DFT (PBEsol) run on CdSbAlS₄ (I4̄, No. 82) finished: conventional cell volume (Z = 2) = 343.8 Å³
r2SCAN+U run on Ba₃MnMo₂O₉ (C2, No. 5) finished: cell volume V (30 atoms) = 414.3 Å³
r2SCAN+rVV10 run on MoSi₂As₄ (P6₃/mmc, No. 194) finished: unit cell volume = 293.7 Å³, number of formula units Z = 2
DFT (r2SCAN) run on HfSnO4 (P21212) finished: unit cell volume (Z = 2) = 144.2 Å³, volume per atom = 12.01 Å³